Calculated properties

1. GaS in C2/m: GLLB-SC calculated Eg (direct) 3.127 eV [experiment: GaS (phase not stated): smallest direct gap = 3.05 eV (single crystal, 77 K)]
2. Nb12PtAl3 in Pmmm: r2SCAN meta-GGA real part of the dielectric function at 633 nm -6.9, imaginary part of the dielectric function at 633 nm 32
3. Sr2MnNbO6 in C2/m: r²SCAN+U energy above the convex hull 0.0 meV per atom, ρ 5.55 g cm⁻³
4. Ni3PtSi4 in P21/m: r2SCAN meta-GGA unscreened plasma energy ħω_pl 4.6 eV, r.m.s. band velocity at the Fermi level 0.62 ×10⁶ m/s, Allen–Dynes logarithmically averaged phonon energy 20 meV, ħω̄_2 26 meV, product λ⟨ω²⟩ of electron-phonon coupling strength and mean-square phonon energy 200 meV², phonon energy at which the cumulative electron-phonon coupling λ(ω) reaches half its total 19 meV
5. Al2Y5Sb in I4/mcm: r2SCAN meta-GGA Fermi-level DOS projected onto Y 4d orbitals (per eV per Y atom) 1.21, Fermi-level DOS projected onto Al 3p orbitals (per eV per Al atom) 0.26, Fermi-level DOS projected onto Sb 5s orbitals (per eV per Sb atom) 0.007, Fermi-level DOS projected onto Sb 5p orbitals (per eV per Sb atom) 0.062
6. Nb2Mg2O7 in C2/m, p-type carriers: HSE06 + SOC thermopower S with 1e+18 carriers/cm³ at 300 K 574 μV K⁻¹, thermopower S with 1e+19 carriers/cm³ at 300 K 377 μV K⁻¹, thermopower S with 1e+20 carriers/cm³ at 300 K 192 μV K⁻¹, thermopower S with 1e+21 carriers/cm³ at 300 K 80 μV K⁻¹
7. Al3InPSb3 in R3m: HSE06 hybrid DFT (remark: without LO-TO splitting) highest phonon wavenumber at q = 0 (without LO–TO splitting) 363 cm^-1
8. Pt2CaSrGe2Si4 in Amm2: MACE-MPA-0 (machine-learned potential) isotropic aggregate VS 2.241 km s⁻¹, Debye temperature (elastic) 280.1 K
9. Li2ThSnCl8 in P-1: r²SCAN+rVV10 nearest-neighbour bond length d(Li–Cl) 2.32 Å, nearest-neighbour bond length d(Th–Cl) 2.66 Å, nearest-neighbour bond length d(Sn–Cl) 2.76 Å
10. NbTlOI4 in C2: r²SCAN+rVV10 hole density-of-states effective mass 0.95 m0, hole effective density of states (Nv) at 300 K 2.3e+19 cm^-3, energy separation ΔE to the next valence band 0.19 eV
11. SrAg2GaAl in Imm2: r2SCAN meta-GGA energy width ΔE of the hyperbolic window 0.00 eV, mean imaginary part of the interband dielectric function from 800 to 2500 nm 24
12. Ca2SnSe2S2 in Pbam: vdW-DF-cx E_f -1.5 eV per atom